{"formula": "Se2S", "sg": "C2, no. 5", "case": "P substitutional on S, in the growth that favours it most", "xc": "r²SCAN+rVV10 with HSE06 band edges", "formation energy in the +1 charge state with the Fermi level at the valence band maximum [eV]": 2.12, "formation energy in the 0 charge state with the Fermi level at the valence band maximum [eV]": 1.45, "formation energy in the -1 charge state with the Fermi level at the valence band maximum [eV]": 2.27}